Calculated properties

Crystal; Symmetry; Case; Theory; Result
Ni5As; Cmmm; -; r²SCAN; "interband ε2 (3 eV) 9.9; interband ε2 (5 eV) 7.9"
tetragonal MgV₂Rh₉; P4/mmm; -; r²SCAN; "states at the Fermi level per eV per atom of its element (V 3d) 0.89; states at the Fermi level per eV per atom of its element (Rh 4d) 0.72"
Ba6ZnAl; I4/mmm; (001) surface, ending in Ba over Ba; r²SCAN; work function 2.5 eV
tetragonal SnCd₃Se₄; I-42m; -; HSE; energy of formation -0.6 eV per atom
SrRu2O8; R-3; neutral Ru vacancy, Ru-rich; r²SCAN; "unrelaxed formation energy 12.42 eV; change of net moment -4 μB"
Bi2Sb4SeTe8; Cm; +3.6% biaxial strain in the (001) plane; MACE-MPA-0+D3(BJ) (machine-learned potential); volume 32 Å³ per atom
monoclinic Hf₅MoN₆; C2/m; -; r²SCAN; "interband ε2 (0.5 eV) 13; interband ε2 (0.75 eV) 6.7; interband ε2 (1 eV) 11; interband ε2 (1.25 eV) 30; interband ε2 (1.5 eV) 40; interband ε2 (2 eV) 24"
Y3Co13Al2; Cmmm; double counting: fixed, bands: r2scan, kelvin: 600; r2SCAN+DMFT at 600 K with a fixed double counting, paramagnetic; "paramagnet's gap by DMFT 0.0 eV; paramagnet's largest lasting local moment along one axis by DMFT 0.73 μB; largest instantaneous local moment along one axis by DMFT 1.55 μB"
tetragonal VPdPt₂; I4/mmm; -; r²SCAN; "mean Bader basin volume (V) 9.3 Å³; mean Bader basin volume (Pd) 14.6 Å³; mean Bader basin volume (Pt) 17.2 Å³"
monoclinic Ge₇Si₉; Pm; electron carriers; HSE06 + SOC; "highest power factor over relaxation time (300 K) 12 ×10¹⁰ W/(m K² s); highest power factor over relaxation time (600 K) 38 ×10¹⁰ W/(m K² s); highest power factor over relaxation time (900 K) 68 ×10¹⁰ W/(m K² s)"
tetragonal CuCoBr₄; I-4; -; HSE; calculated least direct gap 1.88 eV
Ag2MnGeSe4; Pmn21; -; r2SCAN+rVV10; energy of formation -0.4 eV per atom